Simulation summary

## Ge2 Nb1 Ti3 (I4mm, no. 107)
r2SCAN results
volume of the unit cell (12 atoms): 196.0 Å³

## Ca1 Ge2 O8 Pb3 (C2, no. 5)
PBEsol results
volume of the unit cell (28 atoms): 422.2 Å³

## ordered Al<sub>0.75</sub>Ga<sub>0.25</sub>N (Pm, no. 6)
PBE results
volume of the unit cell: 87.30 Å³
number of atoms in the cell: 8
volume per atom: 10.91 Å³

## O12 P4 Rb2 Sr1 (I-4, no. 82)
r2SCAN results
volume of the unit cell (Z = 2): 595.8 Å³